## InRuO4 (Pbcn)
r2SCAN results
net moment per formula unit: 0.00 μB

## Zn3Ge2Se4S3 (C222_1, #20)
r2SCAN results
net moment per formula unit: 0.00 μB

## GeP (germanium monophosphide) (R3m, #160)
r²SCAN+D4 results
net moment per formula unit: 0.00 μB

## FeCoPd4Cu10 (C2/m, #12)
HSE06 results
remark: another spin order may be lower
net moment per formula unit: 5.43 μB

## MnFeCo3Pd3 (P4mm, #99)
RPBE results
remark: another spin order may be lower
net moment per formula unit: 12.81 μB

## NdCrTeO6 (P-31c, #163)
r²SCAN+U results
remark: 4f moments left out
net moment per formula unit: 0.00 μB

## Be4BO4N (R3m, #160)
HSE06+D3 results
net moment per formula unit: 0.00 μB

## YPd5Zn2 (I4/mmm, #139)
r2SCAN results
net moment per formula unit: 0.00 μB

## Sn4P3 (tetratin triphosphide) (R-3m, #166)
optB86b-vdW results
net moment per formula unit: 0.00 μB

## AlB (Cmcm)
r2SCAN results
net moment per formula unit: 0.00 μB

## MnFeNi6 (P4/mmm)
PBEsol results
net moment per formula unit: 9.97 μB

## TmCsTe2 (R-3m, #166)
PBEsol results
remark: another spin order may be lower
net moment per formula unit: 1.76 μB

## Zr26IrP27 (Fm-3m, #225)
r2SCAN results
net moment per formula unit: 0.00 μB

## Y2Ni2O5 (I4/mmm, #139)
r²SCAN+U results
net moment per formula unit: 0.00 μB

## Fe2NiIrAl (I4mm, #107)
r2SCAN results
net moment per formula unit: 7.0 μB

## Na2CdVF7 (Imma, #74)
r2SCAN results
remark: another spin order may be lower
net moment per formula unit: 2.00 μB

## Au2TeI6 (C2/c, #15)
r²SCAN+rVV10 results
net moment per formula unit: 0.00 μB

## ZnBe2N2 (P63mc)
r²SCANh results
net moment per formula unit: 0.00 μB

## FeCo4Pd3 (Pm)
r2SCAN results
remark: another spin order may be lower
net moment per formula unit: 11.55 μB

## Ba2Cu2MnO2Se2 (I4/mmm, #139)
HSE06 results
remark: other calculations of this phase find no net moment
net moment per formula unit: 4.98 μB

## LuHfNbO6 (Pc, #7)
r2SCAN results
net moment per formula unit: 0.00 μB

## C24H28EuLiN8S4 (C2, #5)
r²SCAN+rVV10 results
net moment per formula unit: 6.00 μB

## Ba3Nb2O7 (I4/mmm, #139)
HSE06 results
net moment per formula unit: 0.41 μB

## MnP-type FeP (Pnma)
r2SCAN results
net moment per formula unit: 0.00 μB